DFT results

Calculations on the C–Ga complex (C_Al–Ga_Al) in corundum (Al₂O₃) with PBE0 (remark: C_Al–Ga_Al(-1) has rearranged away from the named sites; C_Al–Ga_Al(-4) has rearranged away from the named sites; the host may rearrange around C_Al–Ga_Al(-4); C_Al–Ga_Al(-4) may not be converged) yield a (−/4−) CTL above the VBM of 6.41 eV.
Calculations on orthorhombic Eu₂NiRhIn₄ (space group Amm2) with r²SCAN yield a Eu 5d orbital occupancy per atom of 1.7, an occupied Eu 5d band centre relative to EF of -2.83 eV, a Eu 4f orbital occupancy per atom of 6.8, an occupied Eu 4f band centre relative to EF of -0.34 eV, a Ni 3d orbital occupancy per atom of 8.9 and an occupied Ni 3d band centre relative to EF of -1.55 eV.
With r²SCAN, we obtain for L12 ScRh₃ a mean coefficient of linear thermal expansion at 1000 K of 10.6 10⁻⁶/K and a mean coefficient of linear thermal expansion at 1300 K of 10.7 10⁻⁶/K.
Calculations on monoclinic K₂Pd(CN)₄ (space group P2₁/c) with r²SCAN yield a N 2p orbital occupancy per atom of 3.7 and a barycentre of the filled part of the N 2p band referenced to the valence band edge Ev of -2.33 eV.
Calculations on Ba2RhPt3Ge4 (space group P-4m2) with r²SCAN yield an average Bader volume of Ba of 23.6 Å³, an average Bader volume of Rh of 20.3 Å³, an average Bader volume of Pt of 24.1 Å³ and an average Bader volume of Ge of 16.9 Å³.
Calculations on cubic TiTaMnNi (space group F4̄3m) (same cell size and shape as TiTaMnIr) with GGA-PBEsol yield a lowest optical-branch frequency at the BZ center (negative for an imaginary mode) of 147.7 cm⁻¹.
With r2SCAN+U, we obtain for trigonal Ba₃MnSb₂O₉ (space group P3̄m1) a net magnetic moment μ of 0.0 μB per atom.
With r2SCAN+rVV10, we obtain for monoclinic Pd₅IrTe₁₂ (space group C2/m) a density of states at the Fermi level of 0.39 per eV per atom.
Calculations on an interstitial H atom (Hᵢ) in rhombohedral MgCdO₂ (space group R3̄m) (at the chemical potential limit most favorable to the defect) with r2SCAN with HSE06 band edges yield a ΔEf(q = +1) with the Fermi energy at the VBM of -0.84 eV and a ΔEf(q = 0) with the Fermi energy at the VBM of 2.08 eV.
With r²SCAN, we obtain for Pr2Tl (space group Pmmn) a shortest Pr–Tl bond length of 3.16 angstrom and a Pr–Pr nearest-neighbor distance of 3.25 angstrom.
With r²SCAN, we obtain for cubic Tb₂PtZn (211) (space group Fm3̄m) an E_vac − EF of 3.1 eV.
Calculations on a Sb-on-Ga antisite defect (Sb_Ga) in orthorhombic Mg₂GaSbN₄ (space group Pmn2₁) (in equilibrium with the competing phases the host would decompose into) with r2SCAN with HSE06 band edges yield a ΔEf(q = +2) with the Fermi energy at the VBM of -2.07 eV.
With r2SCAN+rVV10, we obtain for trigonal KSrLaBr₆ (space group P3̄1c) an average net Bader charge per K atom of 0.86 e, an average net Bader charge per Sr atom of 1.59 e, an average net Bader charge per La atom of 2.03 e and an average net Bader charge per Br atom of -0.75 e.
Calculations on a neutral C vacancy (site 1 of 2) in Zr4VC2N3 (space group Imm2) (30-atom cell, from the pure elements) with GGA-PBEsol yield a defect formation energy of 0.6 eV.
Calculations on orthorhombic Ir₄AgB₃ (space group Pmmm) with r²SCAN yield an unscreened free-electron (Drude) plasma energy of 5.33 eV, a lowest unscreened intraband plasma energy over electric-field directions of 2.35 eV, a solar-weighted absorptance of an optically thick sample of 44 %, a visible light transmittance of a 10 nm film of 30 %, a spectral width of the hyperbolic regime of 0.00 eV and an interband ε2 averaged over 800–2500 nm of 26.
With r2SCAN+U, we obtain for monoclinic RbMnHP₃O₁₀ (space group C2/c) a μ0M of 0.21 T.
With HSE, we obtain for Rb2AuI5 (space group I4mm) a theoretical bandgap of 0.8 eV.
Calculations on a Fm3̄m NaI(100)/R3̄m RbTmO₂(0001) stack with r2SCAN+rVV10 yield a separation work of 0.116 J/m^2, a shortest interatomic distance across the interface of 3.96 angstrom and an interface dipole barrier of 0.161 eV.
With r²SCAN, we obtain for tetragonal Zr₂Ir₆B (space group P4/mmm) an electronic DOS in a window of about ±0.4 eV centered on the Fermi energy of 0.372 states/eV per atom.
With r²SCAN, we obtain for Nb4Al (space group Fmmm) a volume of 18 A^3/atom.
With r2SCAN and r2SCAN+rVV10, we obtain for orthorhombic BiInSe₃ (space group Cmc2₁) (remark: signs depend on the cell's orientation) an electronic EO coefficient r33^el of 1.16 pm/V, an electronic EO coefficient r23^el of 0.97 pm/V, an electronic EO coefficient r13^el of -0.09 pm/V, an electronic EO coefficient r51^el of -0.10 pm/V and an electronic EO coefficient r42^el of 0.76 pm/V.
Calculations on orthorhombic BaSrMgAsP (space group Cmc2₁) with r2SCAN and r2SCAN+rVV10 yield a largest linear electro-optic coefficient of 3.28 pm/V, a maximum n³r of 66.9 pm/V and a maximum electro-optic figure of merit n³r/ε (ε along the field) of 4.52 pm/V.
Calculations on Ta4WC5 (space group C2/m) with GGA-PBEsol yield a volume of 11 A^3/atom.
Calculations on CdSnSbP (space group I212121) with r2SCAN+rVV10 yield a formation energy per atom of -0.1 eV per atom.
With r²SCAN, we obtain for rhombohedral In₂Mo₁₅Se₁₉ (space group R3̄c) an average net Bader charge per In atom of 0.75 e, an average net Bader charge per Mo atom of 0.82 e and an average net Bader charge per Se atom of -0.73 e.
With r2SCAN + SOC, we obtain for SrPdTeO6 (space group P312) a magnitude of the valence-band spin splitting of 94 meV and a conduction-electron spin splitting of 10 meV.
Calculations on Ca3CuRhO6 (space group C2/c) (at 300 K) with r²SCAN yield a phononic part of the thermal conductivity of 3.8 W m⁻¹ K⁻¹, an isotopically pure lattice thermal conductivity of 3.8 W m⁻¹ K⁻¹, a lattice thermal conductivity κL for 100 nm grains of 3.0 W m⁻¹ K⁻¹, a lattice thermal diffusivity αL of 1.4 mm²/s, a CV/V of 2.78 MJ/(m³ K) and a mode-heat-capacity-weighted average anharmonic linewidth as a percentage of frequency of 2.2.
With r2SCAN+U, we obtain for triclinic BaFe₂F₇ (space group P1̄) a Ba 5p orbital occupancy per atom of 6.0, a barycentre of the filled part of the Ba 5p band referenced to the valence band edge Ev of -12.10 eV, a Fe 3d orbital occupancy per atom of 5.8, a barycentre of the filled part of the Fe 3d band referenced to the valence band edge Ev of -5.64 eV, a F 2p orbital occupancy per atom of 5.7 and a barycentre of the filled part of the F 2p band referenced to the valence band edge Ev of -5.32 eV.
Calculations on rhombohedral Na₃LaCl₆ (space group R3̄) with r²SCAN yield a formation energy per atom of -2.3 eV per atom.
With r2SCAN+rVV10, we obtain for monoclinic HfSnS₃ (space group P2₁/m) a me* of 0.82 m₀.
With r2SCAN + SOC, we obtain for holes in cubic Pb₂ScTaO₆ a maximum PF/τ at 300 K of 34 ×10¹⁰ W/(m K² s), a maximum PF/τ at 600 K of 80 ×10¹⁰ W/(m K² s) and a maximum PF/τ at 900 K of 110 ×10¹⁰ W/(m K² s).
With r2SCAN+rVV10, we obtain for monoclinic B₄O₃N₂ (space group Cm) a theoretical bandgap of 4.8 eV.